Computed values

| Compound | Symmetry | Case | Theory | Result |
|---|---|---|---|---|
| Al₅Cu₅GeO₁₂ | Pm | - | r2SCAN+U+rVV10 | mass per unit volume 5.18 g cm⁻³; formation energy with respect to competing phases 31 meV/atom |
| InTaRh₂ | P4/mmm | - | r²SCAN | Drude plasma energy ħΩ_p 5.34 eV; root mean square (RMS) electron velocity on the Fermi surface 5.60 ×10⁵ m/s; ρ0 × λ 10.7 ×10⁻¹⁶ Ω m²; minimum unscreened plasma frequency 4.98 eV; highest plasma frequency ωp in any direction 6.00 eV; resistivity scaling figure of merit ρλ for the best axis 10.7 ×10⁻¹⁶ Ω m² |
| kyanite (Al2SiO5) | P-1 | interstitial Si | DD-RSH-CAM | ε(2+/4+) − Ev 5.48 eV; Ec − ε(2+/4+) 4.51 eV; ε(0/2+) − Ev 6.63 eV; Ec − ε(0/2+) 3.36 eV; ε(2-/0) − Ev 7.92 eV; Ec − ε(2-/0) 2.07 eV |
| AgZn2BO4 | I-42m | - | r²SCAN | √⟨u_c²⟩ of O at 298 K 0.093 Å; rms vibrational amplitude of oxygen in a direction perpendicular to c at 298 K 0.079 Å |